r²SCAN predicts that orthorhombic Ir-Zn compound IrZn5 (Cmmm) (remark: metallic, and in good metals electrons carry most of the heat) has a K/μ of 2.83, a longitudinal sound velocity of 4.32 km s⁻¹, a shear-wave speed c_s of 2.12 km s⁻¹, a mean sound speed of 2.38 km s⁻¹, a θ_D of 295 K and a minimum lattice thermal conductivity of 0.83 W/m·K.

r²SCAN gives hexagonal Sc-Mn-Sn compound Sc6MnSn2 (P-62m) a μ_0M_s of 0.015 T and a spin polarization at E_F of 67 %.

r²SCAN+rVV10 with HSE06 band edges predicts that Pd(001) on YF3(001) (β-YF3 structure) has an n-type Schottky barrier height of 5.00 eV.

HSE gives BiSc(BO3)2 (R-3) a theoretical lowest direct bandgap of 5.34 eV.

r²SCAN+rVV10 predicts that PdIrSe4 (P2/m) has a second-order elastic constant C11 of 75.7 GPa, a second-order elastic constant C12 of 42.1 GPa, a second-order elastic constant C13 of 46.6 GPa, a second-order elastic constant C22 of 166 GPa, a second-order elastic constant C23 of 55.6 GPa and a second-order elastic constant C33 of 176 GPa.

r²SCAN predicts that monoclinic scandium cobalt tin carbide Sc2Co2Sn2C (C2/m) has a scandium electric field gradient (V_zz) of -1.65 ×10²¹ V/m², a quadrupole asymmetry parameter for scandium of 0.28, a Sc quadrupolar coupling magnitude of 8.80 MHz, a highest pure quadrupole resonance frequency of scandium of 1.87 MHz, a cobalt electric field gradient (V_zz) of 1.87 ×10²¹ V/m² and a quadrupole asymmetry parameter for cobalt of 1.

HSE predicts that rhombohedral ordered Sc0.75Al0.25N (R-3m) (+2% biaxial strain in the (0001) plane) has a theoretical band gap of 1.2 eV.

r²SCAN shifted to the HSE06 gap predicts that orthorhombic cesium indium oxide CsIn3O5 (Pnma) has a photon energy hν at the 1 per micron onset of direct absorption of 3.34 eV, a theoretical absorption threshold measured from the band-gap energy of 0.28 eV, a photon energy hν at the 10 per micron onset of direct absorption of 4.18 eV, an absorption coefficient at 589 nm from direct transitions of 0.00 per μm and a theoretical maximum power conversion efficiency of a 0.5 μm thick solar cell from direct absorption of 2.2 %.

r²SCAN+rVV10 predicts that monoclinic rubidium copper silver phosphide Rb4CuAgP2 (C2/m) has a CBM effective mass of 0.45 m₀.

r²SCAN and r²SCAN+rVV10 predicts that KGaCl4 (Pnna) has a static dielectric constant of 5.

DFT-LDA gives Au3Pt (I4/mmm) an electronic density of states near the Fermi level (within about 0.2 eV) of 0.329 states/eV per atom and a mean Fermi velocity ⟨v_F⟩ of 8.915 10⁵ m/s.

r²SCAN shifted to the HSE06 gap with spin–orbit coupling gives monoclinic rubidium barium uranium oxide Rb2Ba2UO6 (C2/m) a long-wavelength index of refraction of 1.76, an optical permittivity ε_opt of 3.10, a 589 nm refractive index of 1.79, a birefringence in the long-wavelength limit of 0.088, a birefringence Δn at 589 nm of 0.097 and a ν_d of 34.